Simulation summary

## Y2Zn15Al2 (R-3m)
r²SCAN results
resistivity times mean free path along worst axis: 24.4 ×10⁻¹⁶ Ω m²

## Bi2CuMnO6 (C2)
r²SCAN+U and HSE06 results
remark: signs depend on the cell's orientation
piezoelectric strain coefficient (d14): 19.4 pC/N
piezoelectric strain coefficient (d16): 18.1 pC/N
piezoelectric strain coefficient (d21): 5.4 pC/N
piezoelectric strain coefficient (d22): -28.6 pC/N
piezoelectric strain coefficient (d23): 11.7 pC/N
piezoelectric strain coefficient (d25): 74.4 pC/N

## MgTiIr4Zn2 (P4/mmm)
r²SCAN results
bulk modulus: 217 GPa

## AgBi2GeTe4 (P2/m)
r²SCAN+rVV10 results
volume: 29.2 Å³ per atom

## Ba15CdZr12Ti4O48 (Cm), (100)-oriented surface
r²SCAN results
surface energy: 1.05 J/m²

## CuInSnSe4 (I-4)
HSE06, with r²SCAN's spin-orbit correction results
computed band gap in the cell: 1.20 eV
experimental value: CuInSnSe4 (tetragonal): band gap = 0.71 eV

## Y4Sb2AsS (P2/m)
r²SCAN+rVV10 results
permittivity at 633 nm (ε1): 7.9
permittivity at 633 nm (ε2): 8.4

## RbLiSnSe3 (P2_1/m)
r²SCAN+rVV10 shifted to the HSE06 gap results
refractive index at 589 nm (at 18° from a): 2.67
refractive index at 589 nm (along b): 2.92
refractive index at 589 nm (at 40° from c): 3.25

## TlMgPuO6 (P4_2nm)
r²SCAN results
sizes of spin moments (with spin-orbit coupling, Pu): 1.09 μB

## ordered Cd0.5Zn0.5GeP2 (I-4)
r²SCAN results
gap slope with pressure: 33.0 meV/GPa
computed gap slope with log volume: -2.60 eV
computed least direct gap slope with log volume: -5.62 eV
hydrostatic bulk modulus: 78.7 GPa

## CaH4O2BrCl (Imm2)
PBEsol results
remark: without LO-TO splitting
top optical phonon: 3436 cm⁻¹

## cubic CdF2 (111) contacted by fcc Ag (111)
r²SCAN+rVV10 with HSE06 band edges results
remark: this method failed a lab check: a barrier's change between two metals on one substrate
electron barrier: 0.500 eV
hole barrier: 4.72 eV

## BaSr6Mg6 (Immm)
r²SCAN results
field gradient Vzz (Ba): 1.48 ×10²¹ V/m²
field gradient's asymmetry (Ba): 0.44
quadrupole coupling size (Ba): 8.47 MHz
highest NQR line (Ba): 4.37 MHz

## Sc2Ru3Si (P6_3/mmc)
r²SCAN results
magnetisation: 0.22 T
spin polarisation at Fermi level: -5 %

## NaLi3SiO4 (I4_1/a), silicon-site vacancy (V_Si), at the allowed chemical potentials that minimize its formation energy
r²SCAN with HSE06 band edges results
remark: further charges may be stable
formation energy with Fermi level at valence band top (charge +3): 0.85 eV
formation energy with Fermi level at valence band top (charge +2): 0.88 eV
formation energy with Fermi level at valence band top (charge +1): 2.29 eV
formation energy with Fermi level at valence band top (charge 0): 4.23 eV
formation energy with Fermi level at valence band top (charge -1): 7.32 eV
formation energy with Fermi level at valence band top (charge -2): 10.45 eV

## Pd2IrTe2 (Ibam)
r²SCAN results
field gradient Vzz (Pd): -3.33 ×10²¹ V/m²
quadrupole coupling size (Pd): 53.1 MHz
highest NQR line (Pd): 15.3 MHz
field gradient Vzz (Te): -11.5 ×10²¹ V/m²
field gradient's asymmetry (Te): 0.67

## ordered Pt2Ga0.5Al0.5 (Cmcm)
r²SCAN results
mean Bader charge (Pt): -0.78 e
mean Bader charge (Ga): 0.94 e
mean Bader charge (Al): 2.18 e

## γ′-Ni3Al (Pm-3m), +2.4% biaxial strain in the (110) plane
HSE06 results
volume: 11.5 Å³ per atom

## Cs2B12H12 (Fm-3), (331) surface, ending in H over half a plane of H, BH (out of B2H), H (out of BH), B (out of BH), B (out of B2H), B, CsH, half a plane of H, B, B, H and B
r²SCAN results
outer atoms move out from slab middle (H): -0.06 Å

## rhombohedral AgScO2 (11-20)/monoclinic Ga2S3 (010) interface
r²SCAN+rVV10 results
shortest distance across: 1.87 Å

## Cu2HgGeSeS3 (Cm), antisite sulfur on the selenium sublattice (S_Se), at the allowed chemical potentials that minimize its formation energy
r²SCAN with HSE06 band edges results
formation energy with Fermi level in mid gap: -0.08 eV

## crystalline V3Mo on an a-ZrO2 substrate, with 4.5 interfacial O atoms per nm²
r²SCAN with HSE06 band edges results
remark: a learned potential made the glass; doubtful
hole barrier: 3.991 eV

## Sr6YAl(BO3)6 (R-3), nitrogen dopant on an oxygen site (N_O), 18f site at (0.03, 0.87, 0.15), most favorable growth conditions for the defect
r²SCAN with HSE06 band edges results
formation energy with Fermi level in mid gap: 1.91 eV

## KNaNbOF5 (P4/nmm), (100)-oriented surface, t_film = 6.0 Å
r²SCAN results
surface ionization energy: 8.44 eV